Computed values

BaCaSn (Pnma); r2SCAN; average self-force constant of Ba: 41 N/m; average self-force constant of Ca: 55 N/m; average self-force constant of Sn: 58 N/m
BaCaLa2O5 (Immm); MACE-MPA-0 (machine-learned potential); lowest zone-center optical phonon frequency (negative if imaginary): -133.7 cm⁻¹
Sc₂InS (scandium indium sulfide) (R-3m, No. 166); r2SCAN; density of states at the Fermi level: 0.50 per eV per atom
Zn₂SnSe₄ (zinc tin selenide) (I-42m, No. 121), (100) face, top layer 2 Se, then Zn₂Sn, from the bulk band edges; HSE06; surface ionization energy: 6.65 eV
CsRuH₂F₈ (C2/m, No. 12); r2SCAN; cesium electric field gradient (Vzz): 6.39 ×10²¹ V/m²; Cs-site field-gradient asymmetry parameter: 0.45; magnitude of CQ(Cs): 0.530 MHz; frequency of the uppermost Cs NQR line: 0.111 MHz; ruthenium electric field gradient (Vzz): 3.65 ×10²¹ V/m²; Ru-site field-gradient asymmetry parameter: 0.33
SrNb₄O₁₁ (strontium niobium oxide) (P6₃22, No. 182), vacancy on the Sr sublattice; r²SCAN with HSE06 band edges (remark: further charges may be stable); (+2/-2) CTL above the VBM: 1.27 eV; (+2/-2) CTL below the CBM: 2.93 eV
CaSiCl6 (R-3); EV93; theoretical band gap: 3.79 eV
Rb₂Mg₁₇Te₁₈ (rubidium magnesium telluride) (P-4m2, No. 115); r²SCAN+rVV10; E_form: -1.02 eV per atom